## Ti4Nb2Mn6Sn in R-3m, rhombohedral
r2SCAN meta-GGA results
magnetic moment: 2.31 μB/formula unit

## MnFe2Ni in P4/mmm, tetragonal
DFT (PBEsol) results
remark: doubtful
magnetic moment: 2.80 μB/formula unit

## InAl2GeO6 in R-3, rhombohedral
r2SCAN+U results
magnetic moment: 0.00 μB/formula unit

## Co2AgAl2 in C2/m
DFT (PBEsol) results
remark: another spin order may be lower
magnetic moment: 2.50 μB/formula unit